Within DFT-r2SCAN, molybdenum chromium carbide (MoCrC2) (P-3m1) is found to have a unit cell volume of 37.84 Å³, a number of formula units Z of 1 and a volume per atom of 9.459 Å³. the Pt-Ni-Cu compound PtNi4Cu5 (P4/mmm) was studied in rev-vdW-DF2, where its unit cell volume (10 atoms) equals 116.6 Å³.